1. Ba4ScWReO12 (R3m): r2SCAN meta-GGA V_zz at the Re nucleus 6.42 ×10²¹ V/m², (V_xx − V_yy)/V_zz at the Re site 0.00, modulus of the rhenium nuclear quadrupole coupling e²Qq/h 301 MHz, highest NQR transition frequency for Re 90.4 MHz
2. Hg₂Rb₃Cl₇ (I4/mmm, no. 139): r2SCAN + spin-orbit coupling r2SCAN band gap with spin-orbit coupling 0.89 eV
3. K3AlSb2 (Ibam): r2SCAN+rVV10 electron mass parallel to the c-axis 0.43 m₀, electron effective mass along a 0.50 m₀, electron effective mass along [010] 0.60 m₀
4. NiHf₄Si (I422, no. 97): r2SCAN meta-GGA CIELAB lightness 76, a* coordinate in CIELAB color space 8, b* value 3, chroma C* 9
5. P31c Ge3N4(10-10) on P4/nmm NdOBr(001): r2SCAN+rVV10 separation work 0.32 J/m^2, closest atomic contact across the interface 2.71 Å, interface dipole 1.01 eV
6. Sr2LaSe3 (C2/m): r2SCAN+rVV10 mean Bader effective charge Q_B of Sr 1.44 e, mean Bader effective charge Q_B of La 1.67 e, mean Bader effective charge Q_B of Se -1.52 e
7. InTlK₂O₄ (P2/m, no. 10), neutral Tl-site vacancy, 32 atoms/cell: HSE06 hybrid DFT calculated maximum gap around the Fermi energy 1.732 eV, calculated energy of the lowest unoccupied state relative to the highest occupied state 0.180 eV, net spin magnetization integrated over the cell 3 Bohr magnetons, largest atomic spin magnetic moment 0.798 Bohr magnetons
8. AmOCl (P4/nmm): r2SCAN meta-GGA plasma energy 0.52 eV, v_F,rms 0.83 ×10⁵ m/s, bulk resistivity × electron mean free path 164 ×10⁻¹⁶ Ω m², minimum plasma energy ħω_p 0.16 eV, largest principal plasma frequency 0.63 eV, ρλ along the most favorable axis 115 ×10⁻¹⁶ Ω m²
9. cubic BiAuCa: PBEsol + spin-orbit coupling electron-phonon coupling parameter λ_ep 0.08, relative contribution of the three lowest phonon branches to λ 40 %, T_c 0.00 K, superconducting critical temperature T_c (anisotropic calculation) 0.00 K, electronic specific heat coefficient γ including electron-phonon enhancement 0.74 mJ/(K² mol of formula units), density of states at the Fermi level for both spins 0.10 per eV per atom
10. Hg₃Mg₃S₄Te₂ (P3m1, no. 156): r2SCAN meta-GGA volume per atom 27.7 Å³/atom
11. Mg3Y2Sc (P4/mmm): optB88-vdW (remark: doubtful: it includes the strain energy of another functional's geometry) E_f -0.07 eV atom⁻¹
12. ordered Mg₀.₅Cd₀.₅Se (R3m, no. 160), Cd antisite on the Se site, crystallographic site 3a located at 0, 0, 0.88: DD-RSH-CAM (remark: further charges may be stable) (4+/3+) CTL above the VBM 0.38 eV, (4+/3+) CTL below the CBM 2.64 eV, (3+/2+) CTL above the VBM 0.48 eV, (3+/2+) CTL below the CBM 2.54 eV, (2+/0) CTL above the VBM 2.12 eV, (2+/0) CTL below the CBM 0.90 eV
13. RbLuSe₂O₈ (P3̄, no. 147): r2SCAN meta-GGA energy above the ground-state hull 0.0 meV per atom, cohesive energy E_c 4.42 eV atom⁻¹, D_calc 4.35 g/cm³
14. TaSc₂LiO₆ (R3, no. 146): r2SCAN shifted to the HSE06 gap photon energy at which the direct absorption coefficient reaches 1 μm⁻¹ 6.02 eV, calculated absorption onset energy minus bandgap 0.07 eV, photon energy at which the direct absorption coefficient reaches 10 μm⁻¹ 6.04 eV, 589 nm absorption coefficient due to k-conserving transitions 0.00 per μm, maximum theoretical PV efficiency for a 0.5-micrometer-thick absorber (direct absorption only) 0.0 %
15. Mg6Pd5Sn (Immm): r2SCAN meta-GGA second-order elastic constant C11 155 GPa, second-order elastic constant C12 83.3 GPa, second-order elastic constant C13 41.9 GPa, second-order elastic constant C22 98.3 GPa, second-order elastic constant C23 91.0 GPa, second-order elastic constant C33 147 GPa
16. MnCa₂As₂ (Ibam, no. 72): r2SCAN meta-GGA second-order elastic constant C11 65.3 GPa, second-order elastic constant C12 52.3 GPa, second-order elastic constant C13 36.5 GPa, second-order elastic constant C22 91.8 GPa, second-order elastic constant C23 27.1 GPa, second-order elastic constant C33 103 GPa
17. Ti10NiSnSb4 (I422): r2SCAN meta-GGA plasma energy 1.92 eV, v_F,rms 1.82 ×10⁵ m/s, bulk resistivity × electron mean free path 27.0 ×10⁻¹⁶ Ω m², minimum plasma energy ħω_p 1.36 eV, largest principal plasma frequency 2.70 eV, ρλ along the most favorable axis 15.0 ×10⁻¹⁶ Ω m²
18. Se₇₆As₂₄ glass: r2SCAN+rVV10 (remark: a learned potential made the glass) c_v (harmonic, 500 K) 0.314 J/(g K), c_v (harmonic, 600 K) 0.315 J/(g K)
19. Li₅PO (P4/mmm, no. 123): PBEsol+D3(BJ) conduction-band effective mass 0.45 m₀
20. PtBiTeO₆(101̄3) (P3̄1c, no. 163), outermost layer O, subsurface Bi, PtO₂ and O and, on the other side, outermost layer O, subsurface PtO₂ and O: r2SCAN meta-GGA average surface energy 0.39 J/m^2, azimuthally averaged mean surface stress (tensile > 0) 1.2 N/m
21. tetragonal Si₃Ge(112) [diamond structure (110)]/cubic HgF₂(110): r2SCAN+rVV10 separation work 3.59 J/m^2, closest atomic contact across the interface 1.63 Å
22. TiZr2TaSe8 (C2/m), neutral Se vacancy (site 4 of 4), 24-atom cell: r2SCAN+D3(BJ) density of states N(E) averaged over approximately E_F ± 0.4 eV 0.525 states/eV per atom
23. ordered Cd₀.₅Zn₀.₅Te (R3m, no. 160), -1% biaxial strain parallel to (0001): DFT (PBEsol) length of lattice vector a 4.377 Å, length of lattice vector c 21.96 Å, D_calc 5.921 g/cm³, ⟨d_NN⟩ 2.662 Å, shortest center-to-vertex distance in the Cd coordination polyhedron 2.755 Å, largest Cd–ligand distance in the first coordination shell 2.784 Å
24. GaV₆As (Pm3̄, no. 200): r2SCAN meta-GGA rigidity modulus 69.0 GPa, Young's modulus of elasticity 185 GPa, Poisson's ratio σ 0.34, D_calc 7.05 g/cm³, B 193 GPa, universal anisotropy factor A_U 0.15
25. ZrScCuS₄ (Imma, no. 74): r2SCAN meta-GGA 3d orbital population per Cu atom (occupied states) 9.7, VBM-referenced center of mass of the occupied Cu 3d partial DOS -1.61 eV, 3d orbital population per Sc atom (occupied states) 1.6, 4d orbital population per Zr atom (occupied states) 2.6, 3p orbital population per S atom (occupied states) 4.8, VBM-referenced center of mass of the occupied S 3p partial DOS -3.28 eV
26. WMg₂CaO₆ (R3, no. 146): r2SCAN meta-GGA E_f -2.83 eV atom⁻¹
27. BiMg₂CsSe (Cmcm, no. 63): r2SCAN+rVV10 bulk modulus 22 GPa
28. Hg2ZnTe3 (Cc), interstitial H, in the growth that favours it most: r2SCAN+rVV10 with HSE06 band edges midgap formation energy 1.43 eV
29. In6MoO12 (R-3), In vacancy, in the growth that favours it most: r2SCAN with HSE06 band edges (remark: further charges may be stable) defect formation energy of the +2 charge state for E_F at the valence band edge 1.01 eV, defect formation energy of the +1 charge state for E_F at the valence band edge 2.90 eV, defect formation energy of the 0 charge state for E_F at the valence band edge 4.77 eV, defect formation energy of the -1 charge state for E_F at the valence band edge 6.87 eV, defect formation energy of the -3 charge state for E_F at the valence band edge 9.88 eV
30. C₂₆H₃₆N₂O₄ (P1̄, no. 2): r2SCAN+rVV10 second-order elastic constant C24 -11.2 GPa, second-order elastic constant C25 3.7 GPa, second-order elastic constant C26 -4.0 GPa, second-order elastic constant C34 1.2 GPa, second-order elastic constant C35 0.4 GPa, second-order elastic constant C36 0.6 GPa
31. C₁₈H₁₇N₃ (P1̄, no. 2): r2SCAN+rVV10 shifted to the HSE06 gap refractive index n at 47° from [010] (λ = 589 nm) 1.58, n (λ = 589 nm, E at 38° to a) 1.91, refractive index n at 44° from [010] (λ = 589 nm) 3.92
32. Rb3I2Br (Immm): r2SCAN+rVV10 energy above the ground-state hull 8 meV per atom, cohesive energy E_c 2.94 eV atom⁻¹, D_calc 3.57 g/cm³, formation energy per atom including spin-orbit coupling -1.784 eV atom⁻¹